With a learned potential, harmonic, at constant volume, without any electrons' part, on a structure that the potential relaxed and DFT didn't, we obtain for B1 ScSe (at: L) a lattice specific heat C_v at 298 K (harmonic phonons, ML potential) of 47.0 J/(mol K).
Calculations on B1 C4 Li1 N4 [P4̄3m, No. 215] with a learned potential, harmonic, at constant volume, without any electrons' part, on a structure that the potential relaxed and DFT didn't yield a lattice specific heat C_v at 298 K (harmonic phonons, ML potential) of 161 J/(mol K).
With a learned potential, harmonic, at constant volume, without any electrons' part, on a structure that the potential relaxed and DFT didn't, we obtain for the niobium vanadium silicide Nb₄V₂Si₅ [Ibam, No. 72] a lattice specific heat C_v at 298 K (harmonic phonons, ML potential) of 236 J/(mol K).
Calculations on Ti2Ge2O5 [P-4m2] with PET-MAD, harmonic, at constant volume, on a structure that the potential relaxed and DFT didn't yield a lattice specific heat C_v at 298 K (harmonic phonons, ML potential) of 174.6 J/(mol K).